Sr2InAlS5 (Cmc21) by DFT (r2SCAN) -> linear pressure coefficient of E_g 39.4 meV/GPa, calculated band gap volume deformation potential -1.95 eV, calculated derivative of the smallest direct gap with respect to ln V -1.95 eV, incompressibility K 49.6 GPa
Zn₂SiO₅ (Imm2) by DFT (r2SCAN) -> linear pressure coefficient of E_g 60.5 meV/GPa, calculated band gap volume deformation potential -6.06 eV, calculated derivative of the smallest direct gap with respect to ln V -6.13 eV, incompressibility K 100 GPa
CoPd₂F₉ (cobalt palladium fluoride) (C2) by r²SCAN+U -> linear pressure coefficient of E_g -31.9 meV/GPa, calculated band gap volume deformation potential 1.02 eV, calculated derivative of the smallest direct gap with respect to ln V 1.02 eV, d ln μ/d ln V of the magnetic moment μ -0.05, incompressibility K 32.0 GPa
Li₅SbS₃I₂ (Pnnm) by DFT (r2SCAN) -> linear pressure coefficient of E_g -47.6 meV/GPa, calculated band gap volume deformation potential 1.06 eV, calculated derivative of the smallest direct gap with respect to ln V 1.07 eV, incompressibility K 22.2 GPa
BaFe₂Nb₂O₉ (barium iron niobium oxide) (Fmm2) by r²SCAN+U -> linear pressure coefficient of E_g 0.6 meV/GPa, calculated band gap volume deformation potential -0.09 eV, calculated derivative of the smallest direct gap with respect to ln V -0.01 eV, d ln μ/d ln V of the magnetic moment μ 0.15, incompressibility K 155 GPa
SrLaCuSeS2 (Cmcm) by r²SCAN+rVV10 -> linear pressure coefficient of E_g 3.7 meV/GPa, calculated band gap volume deformation potential -0.18 eV, calculated derivative of the smallest direct gap with respect to ln V -0.62 eV, incompressibility K 48.0 GPa
C₁₂H₁₃BrO₂ (C2) by r²SCAN+rVV10 -> linear pressure coefficient of E_g -89.8 meV/GPa, calculated band gap volume deformation potential 1.10 eV, calculated derivative of the smallest direct gap with respect to ln V 1.08 eV, incompressibility K 12.3 GPa
BaSr2Hf2O7 (I4/mmm) by DFT (r2SCAN) -> linear pressure coefficient of E_g 10.7 meV/GPa, calculated band gap volume deformation potential -1.56 eV, calculated derivative of the smallest direct gap with respect to ln V -0.14 eV, incompressibility K 145 GPa
NiAl₂S₄ (nickel aluminum sulfide) (P4₁22) by DFT (r2SCAN) -> linear pressure coefficient of E_g -17.9 meV/GPa, calculated band gap volume deformation potential 1.80 eV, calculated derivative of the smallest direct gap with respect to ln V 2.00 eV, d ln μ/d ln V of the magnetic moment μ 0.07, incompressibility K 101 GPa
FeTiTaO6 (P42nm) by r²SCAN+U -> linear pressure coefficient of E_g 12.6 meV/GPa, calculated band gap volume deformation potential -2.83 eV, calculated derivative of the smallest direct gap with respect to ln V -2.82 eV, d ln μ/d ln V of the magnetic moment μ 0.08, incompressibility K 225 GPa
CaTe₂ (calcium telluride) (I4/mcm) by r²SCAN+rVV10 -> linear pressure coefficient of E_g -19.2 meV/GPa, calculated band gap volume deformation potential 0.77 eV, calculated derivative of the smallest direct gap with respect to ln V -0.34 eV, incompressibility K 40.1 GPa
CdGaIO6 (P-31c) by DFT (r2SCAN) -> linear pressure coefficient of E_g 37.8 meV/GPa, calculated band gap volume deformation potential -4.53 eV, calculated derivative of the smallest direct gap with respect to ln V -4.35 eV, incompressibility K 120 GPa
Cu(AsF₆)F (Imma) by DFT (r2SCAN) -> linear pressure coefficient of E_g -6.7 meV/GPa, calculated band gap volume deformation potential 0.07 eV, calculated derivative of the smallest direct gap with respect to ln V 0.17 eV, d ln μ/d ln V of the magnetic moment μ -0.02, incompressibility K 9.9 GPa
Li₂ReO₃ (lithium rhenium oxide) (R3̄c) by DFT (r2SCAN) -> linear pressure coefficient of E_g -9.2 meV/GPa, calculated band gap volume deformation potential 1.58 eV, calculated derivative of the smallest direct gap with respect to ln V 1.64 eV, d ln μ/d ln V of the magnetic moment μ 0.41, incompressibility K 172 GPa
scheelite-type ErCrO₄ by r²SCAN+U (remark: 4f levels left out; 4f moments left out) -> linear pressure coefficient of E_g -2.3 meV/GPa, calculated band gap volume deformation potential 0.38 eV, calculated derivative of the smallest direct gap with respect to ln V 0.33 eV, d ln μ/d ln V of the magnetic moment μ 0.32, incompressibility K 165 GPa
C₁₂H₂₈Br₁₂Cu₆N₄Pb (R3̄) by r²SCAN+rVV10 -> linear pressure coefficient of E_g 26.3 meV/GPa, calculated band gap volume deformation potential -0.61 eV, calculated derivative of the smallest direct gap with respect to ln V -0.73 eV, incompressibility K 23.1 GPa
Er₃O₂F₅ (Pnma) by DFT (r2SCAN) (remark: 4f levels left out) -> linear pressure coefficient of E_g 44.5 meV/GPa, calculated band gap volume deformation potential -5.35 eV, calculated derivative of the smallest direct gap with respect to ln V -5.35 eV, incompressibility K 120 GPa
BiMgO₃ (bismuth magnesium oxide) (R3̄) by DFT (r2SCAN) -> linear pressure coefficient of E_g 30.1 meV/GPa, calculated band gap volume deformation potential -3.97 eV, calculated derivative of the smallest direct gap with respect to ln V -4.84 eV, incompressibility K 132 GPa
FeP2TeO8 (P-1) by r²SCAN+U -> linear pressure coefficient of E_g 278 meV/GPa, calculated band gap volume deformation potential -4.01 eV, calculated derivative of the smallest direct gap with respect to ln V -3.99 eV, d ln μ/d ln V of the magnetic moment μ 0.01, incompressibility K 14.4 GPa
CsPbF₅ (cesium lead fluoride) (Imma) by DFT (r2SCAN) -> linear pressure coefficient of E_g 34.4 meV/GPa, calculated band gap volume deformation potential -0.61 eV, calculated derivative of the smallest direct gap with respect to ln V -0.71 eV, incompressibility K 17.8 GPa
PdSi₃P₄ (I4̄2m) by DFT (r2SCAN) -> linear pressure coefficient of E_g -6.2 meV/GPa, calculated band gap volume deformation potential 0.69 eV, incompressibility K 110 GPa
CaAg₂Se₂ (calcium silver selenide) (P3̄m1) by DFT (r2SCAN) -> linear pressure coefficient of E_g 28.6 meV/GPa, calculated band gap volume deformation potential -1.63 eV, calculated derivative of the smallest direct gap with respect to ln V -1.34 eV, incompressibility K 57.1 GPa
KLaPdO₃ (potassium lanthanum palladium oxide) (C2/m) by DFT (r2SCAN) -> linear pressure coefficient of E_g 2.3 meV/GPa, calculated band gap volume deformation potential -0.15 eV, calculated derivative of the smallest direct gap with respect to ln V -0.79 eV, incompressibility K 67.8 GPa
CsClO₃ (R3m) by DFT (r2SCAN) -> linear pressure coefficient of E_g -78.8 meV/GPa, calculated band gap volume deformation potential 1.38 eV, calculated derivative of the smallest direct gap with respect to ln V 1.38 eV, incompressibility K 17.5 GPa